{"compound": "ordered In0.25Al0.75Sb", "space_group": "P-43m", "system": "Sb interstitial", "method": "DFT-HSE06", "remark": "further charges may be stable", "(+/−) defect level above the top of the valence band [eV]": 0.98, "(+/−) defect level below the bottom of the conduction band [eV]": 0.53}
{"compound": "ordered BaSe0.5S0.5", "space_group": "R-3m", "system": "F substituting for S", "method": "r²SCAN+rVV10 with HSE06 band edges", "remark": "further charges may be stable", "(+/0) defect level above the top of the valence band [eV]": 2.87, "(+/0) defect level below the bottom of the conduction band [eV]": 0.04}
{"compound": "stannite Cu2HgSiTe4", "space_group": "I-42m", "system": "Cu-on-Si antisite", "method": "DFT-HSE06", "remark": "further charges may be stable", "(−/2−) defect level above the top of the valence band [eV]": 0.52}
{"compound": "low quartz (SiO2)", "system": "pair made of B substituting for Si and a Na interstitial", "method": "DFT-HSE06", "remark": "the host may rearrange around B_Si–Na_i(-2); some electrons of B_Si–Na_i(-2) may be the host's own", "(0/2−) defect level above the top of the valence band [eV]": 7.47, "(0/2−) defect level below the bottom of the conduction band [eV]": 0.32}